Simulation summary

## Bi4Se2S in R-3m, at 4.5 gigapascals
LDA results
cell volume per atom: 26.3 Å3/atom

## NbN2 in P4/mmm
r2SCAN results
cell volume per atom: 11.8 Å3/atom

## La3BO3N2 in Pnma, hole transport
HSE06 + spin-orbit coupling results
maximum PF/τ at 300 K: 4.8 ×10¹⁰ W/(m K² s)
maximum PF/τ at 600 K: 10 ×10¹⁰ W/(m K² s)
maximum PF/τ at 900 K: 14 ×10¹⁰ W/(m K² s)

## α-Ga4GeO8 in C2/m, Pr on Ga's site, site 4i at 0.46 0 0.28, in the growth that favours it most
r²SCAN with HSE06 band edges results
formation energy E_f of the defect with charge 0 for a Fermi level at the top of the valence band: 1.63 eV

## PtZnAg2 in P-6m2
SevenNet-0 (machine-learned potential) results
elastic constant C44: 18.30 GPa
ν_VRH: 0.403
vL (polycrystal): 3.565 km/s
polycrystalline shear wave velocity: 1.439 km/s
Debye temperature ΘD from the average sound velocity: 190.7 K

## FrHPo in Amm2
r²SCAN+rVV10 results
hydrogen electric field gradient (Vzz): 3.00 ×10²¹ V/m²
asymmetry parameter of the electric field gradient at H: 0.01
H quadrupolar coupling constant CQ (absolute value): 0.207 MHz
highest zero-field quadrupole resonance frequency of the H nuclei: 0.156 MHz
polonium electric field gradient (Vzz): 176 ×10²¹ V/m²
asymmetry parameter of the electric field gradient at Po: 0.02

## MnFeCo14 in Cmmm
r2SCAN results
Fermi-level DOS projected onto Mn 3d orbitals (per eV per Mn atom): 0.33
Fermi-level DOS projected onto Fe 3d orbitals (per eV per Fe atom): 0.44
Fermi-level DOS projected onto Co 3d orbitals (per eV per Co atom): 0.77

## ferroelectric CsH2PO4, hole transport
r²SCAN + spin-orbit coupling results
remark: The holes are so heavy that they may hop rather than move in bands, which the calculation assumes
maximum PF/τ at 300 K: 8.0 ×10¹⁰ W/(m K² s)
maximum PF/τ at 600 K: 9.9 ×10¹⁰ W/(m K² s)
maximum PF/τ at 900 K: 9.1 ×10¹⁰ W/(m K² s)

## LaZnAs in P63/mmc
HISS results
cell volume per atom: 22.4 Å3/atom

## SrSeO4 in I41/a
r2SCAN results
energy above the convex hull: 9 meV/atom
cohesive energy per atom: 4.46 eV/atom
D_calc: 4.59 g/cm³
experiment: SrSeO4 (orthorhombic): density 4.23 g/cm³

## K3Pm3ZrS8 in R-3m
r²SCAN+rVV10 results
remark: 4f levels left out
calculated E_gap: 2.14 eV

## Cu8Zn3 in C2/m
r²SCAN+rVV10 results
formation energy per atom: -0.08 eV/atom

## SbNO2F6 in Cmmm, at 4 gigapascals
rev-vdW-DF2 results
calculated Eg^dir: 3.622 eV

## Sc3Cu2Ga in P4/mmm
r2SCAN results
real part of the relative permittivity at 633 nm: -0.56
imaginary part of the dielectric function at 633 nm: 16

## Rb3Sc3CrSe8 in R-3m
r²SCAN+rVV10 results
μ0M: 0.075 T
spin polarization at the Fermi level: 36 %

## ZrTiNi2Au2Al2 in P3m1
r2SCAN results
D_calc: 9.238 g/cm³
nearest-neighbor distance averaged over all atoms: 2.498 Å
unit-cell edge length a: 4.220 Å
lattice constant c: 8.209 Å
first-shell ⟨d⟩ at the Ti site: 2.407 Å

## (110) CuSbOSe surface in Aem2, Sb-terminated, with Se beneath
r2SCAN results
average surface stress (fxx + fyy)/2 (positive in tension): -0.2 N/m

## ZrMo2(100)/zirconium silicon selenide (001) interface
r²SCAN+rVV10 results
work of interfacial separation: 2.23 J m-2
minimum interfacial distance: 2.60 Å
work function of the film minus that of the substrate: -1.14 eV

## Al3SbAs2 in I-4m2
PET-OMat-S (machine-learned potential) results
G_Hill: 34.39 GPa
VRH Young's modulus: 86.66 GPa
elastic constant C11: 113.2 GPa
elastic constant C12: 23.44 GPa
elastic constant C13: 44.34 GPa
elastic constant C33: 90.59 GPa

## Tl2BaMnCl6 in P21/c
r²SCAN+U+rVV10 results
μ0M: 0.20 T

## Sc4Bi2N in I4/mmm
r2SCAN results
electron occupation of the 3d subshell per scandium atom: 1.8
EF-referenced center of mass of the occupied Sc 3d partial DOS: -2.46 eV
electron occupation of the 6s subshell per bismuth atom: 1.7
EF-referenced center of mass of the occupied Bi 6s partial DOS: -11.90 eV
electron occupation of the 6p subshell per bismuth atom: 4.0
EF-referenced center of mass of the occupied Bi 6p partial DOS: -3.44 eV

## In4Bi2SbSe in I-42m
SevenNet-0 (machine-learned potential) results
Debye temperature ΘD from the average sound velocity: 117.8 K

## KLiPdF5 in C2/c
r2SCAN results
formation energy per atom: -2.34 eV/atom

## BaHf2As2 in I4/mmm
LDA results
density of states N(E) averaged over approximately EF ± 0.2 eV: 0.779 states/eV per atom